{"compound": "C10H20CuN2O6", "space_group": "P21/c", "method": "r²SCAN+rVV10", "nitrogen electric field gradient (Vzz) [×10²¹ V/m²]": -5.84, "EFG asymmetry parameter η at the N site": 0.47, "N quadrupolar coupling constant CQ (absolute value) [MHz]": 2.89, "highest NQR transition frequency for N [MHz]": 2.51, "copper electric field gradient (Vzz) [×10²¹ V/m²]": -12.5, "EFG asymmetry parameter η at the Cu site": 0.27}
{"compound": "Ti4Co3Ni", "space_group": "R-3m", "method": "r2SCAN", "nickel electric field gradient (Vzz) [×10²¹ V/m²]": 0.08, "EFG asymmetry parameter η at the Ni site": 0.00, "Ni quadrupolar coupling constant CQ (absolute value) [MHz]": 0.296, "highest NQR transition frequency for Ni [MHz]": 0.148}
{"compound": "Hf3VZn8", "space_group": "R3m", "method": "r2SCAN", "vanadium electric field gradient (Vzz) [×10²¹ V/m²]": -0.34, "EFG asymmetry parameter η at the V site": 0.00, "V quadrupolar coupling constant CQ (absolute value) [MHz]": 0.430, "highest NQR transition frequency for V [MHz]": 0.092}
{"compound": "Hf3Rh2CuAl3", "space_group": "P-62m", "method": "r2SCAN", "copper electric field gradient (Vzz) [×10²¹ V/m²]": 4.24, "EFG asymmetry parameter η at the Cu site": 0.00, "Cu quadrupolar coupling constant CQ (absolute value) [MHz]": 22.5, "highest NQR transition frequency for Cu [MHz]": 11.3, "aluminum electric field gradient (Vzz) [×10²¹ V/m²]": 1.63, "EFG asymmetry parameter η at the Al site": 0.94}
{"compound": "KPbCeBr6", "space_group": "P-31c", "method": "r²SCAN+U", "potassium electric field gradient (Vzz) [×10²¹ V/m²]": 0.136, "EFG asymmetry parameter η at the K site": 0.00, "K quadrupolar coupling constant CQ (absolute value) [MHz]": 0.199, "highest NQR transition frequency for K [MHz]": 0.099, "lead electric field gradient (Vzz) [×10²¹ V/m²]": 2.48, "EFG asymmetry parameter η at the Pb site": 0.00}
{"compound": "Pt2CdSi", "space_group": "Pmmn", "method": "r2SCAN", "cadmium electric field gradient (Vzz) [×10²¹ V/m²]": -8.22, "EFG asymmetry parameter η at the Cd site": 0.41, "silicon electric field gradient (Vzz) [×10²¹ V/m²]": 1.50, "EFG asymmetry parameter η at the Si site": 0.98}
{"compound": "Co2ZrGa", "space_group": "P63/mmc", "method": "r2SCAN", "cobalt electric field gradient (Vzz) [×10²¹ V/m²]": -1.92, "EFG asymmetry parameter η at the Co site": 0.30, "Co quadrupolar coupling constant CQ (absolute value) [MHz]": 19.5, "highest NQR transition frequency for Co [MHz]": 4.15, "zirconium electric field gradient (Vzz) [×10²¹ V/m²]": -1.75, "EFG asymmetry parameter η at the Zr site": 0.72}
{"compound": "CsTlGeS3", "space_group": "P-1", "method": "r²SCAN+rVV10", "germanium electric field gradient (Vzz) [×10²¹ V/m²]": 7.43, "EFG asymmetry parameter η at the Ge site": 0.84, "Ge quadrupolar coupling constant CQ (absolute value) [MHz]": 35.2, "highest NQR transition frequency for Ge [MHz]": 5.52}
{"compound": "Zr2MoPt", "space_group": "P4/mmm", "method": "r2SCAN", "zirconium electric field gradient (Vzz) [×10²¹ V/m²]": 3.10, "EFG asymmetry parameter η at the Zr site": 0.00, "Zr quadrupolar coupling constant CQ (absolute value) [MHz]": 13.2, "highest NQR transition frequency for Zr [MHz]": 3.96, "molybdenum electric field gradient (Vzz) [×10²¹ V/m²]": 7.35, "EFG asymmetry parameter η at the Mo site": 0.00}
{"compound": "RbKTeO4", "space_group": "Ama2", "method": "r2SCAN", "rubidium electric field gradient (Vzz) [×10²¹ V/m²]": -5.52, "EFG asymmetry parameter η at the Rb site": 0.86, "Rb quadrupolar coupling constant CQ (absolute value) [MHz]": 17.8, "highest NQR transition frequency for Rb [MHz]": 9.94, "potassium electric field gradient (Vzz) [×10²¹ V/m²]": -0.93, "EFG asymmetry parameter η at the K site": 0.96}
{"compound": "CaRh3Ge6", "space_group": "Cmcm", "method": "r2SCAN", "calcium electric field gradient (Vzz) [×10²¹ V/m²]": -1.28, "EFG asymmetry parameter η at the Ca site": 0.34, "Ca quadrupolar coupling constant CQ (absolute value) [MHz]": 1.27, "highest NQR transition frequency for Ca [MHz]": 0.268}
{"compound": "La2SF4", "space_group": "P42/mnm", "method": "r2SCAN", "lanthanum electric field gradient (Vzz) [×10²¹ V/m²]": 7.87, "EFG asymmetry parameter η at the La site": 0.42, "La quadrupolar coupling constant CQ (absolute value) [MHz]": 39.2, "highest NQR transition frequency for La [MHz]": 8.25, "sulfur electric field gradient (Vzz) [×10²¹ V/m²]": 1.33, "EFG asymmetry parameter η at the S site": 0.16}